First-principles data

Q: What does DFT-r2SCAN give for Pd2ZnAl8 [C2/m]?
A: The E_f is -0.32 eV per atom.

Q: What does r²SCAN+SOC give for Ag₄Au₅Sb [P3m1] (remark: doubtful: it includes the strain energy of another functional's geometry)?
A: The E_f is 0.11 eV per atom.

Task: estimate the DFT-r2SCAN result for Ca2Co3Rh2B4 [Fmmm].
Answer: E_f -0.42 eV per atom

Q: What does DFT-r2SCAN give for B₆Ti₄V [Cmmm]?
A: The E_f is -0.88 eV per atom.

Task: estimate the DFT-r2SCAN result for LuNaS₂ [R3̄m].
Answer: E_f -2.11 eV per atom

Q: What does DFT-r2SCAN give for MgO₆Ta₂ [P3̄1m]?
A: The E_f is -3.05 eV per atom.

Q: What does DFT-HSE06 give for BaHf₂O₆Pb [Imm2]?
A: The E_f is -3.01 eV per atom.

Q: What does DFT-r2SCAN give for BHO₉P₂RbSc [P1̄]?
A: The E_f is -2.65 eV per atom.